formula, space group, functional, result
TlHoCoCl6, P312, r2SCAN+U+rVV10 shifted to the HSE06 gap, index of refraction at 589 nm for light polarized perpendicular to the c-axis 1.83; refractive index for 589 nm light polarised parallel to the c-axis 1.84
monoclinic YCoF₆, C2, r2SCAN+U shifted to the HSE06 gap, refractive index n at 16° from [100] (λ = 589 nm) 1.53; refractive index at 589 nm for light polarized at 18° to b 1.55; refractive index at 589 nm at 24° to the c axis 1.57
rhombohedral BiAsTeSe₂, R3m, r2SCAN+rVV10 shifted to the HSE06 gap, index of refraction at 589 nm for light polarized perpendicular to the c-axis 7.17; refractive index for 589 nm light polarised parallel to the c-axis 6.16
BaTbNpO6, P-31c, r2SCAN shifted to the HSE06 gap, index of refraction at 589 nm for light polarized perpendicular to the c-axis 2.07; refractive index for 589 nm light polarised parallel to the c-axis 1.93
Magnéli phase V₉O₁₇, -, r2SCAN+U shifted to the HSE06 gap, refractive index at 589 nm at 31° to the c axis 2.06; principal refractive index at 589 nm approximately along b* 2.73; refractive index n at 30° from [100] (λ = 589 nm) 2.85
rhombohedral Ca₃Cd₃CoO₈, R-3m, r2SCAN+U shifted to the HSE06 gap, index of refraction at 589 nm for light polarized perpendicular to the c-axis 2.22; refractive index for 589 nm light polarised parallel to the c-axis 2.13
trigonal RbBaDyBr₆, P-31c, r2SCAN+rVV10 shifted to the HSE06 gap, index of refraction at 589 nm for light polarized perpendicular to the c-axis 1.76; refractive index for 589 nm light polarised parallel to the c-axis 1.73
hexagonal Ba₂FeNbO₆, P6₃/mmc, r2SCAN+U shifted to the HSE06 gap, index of refraction at 589 nm for light polarized perpendicular to the c-axis 2.24; refractive index for 589 nm light polarised parallel to the c-axis 2.27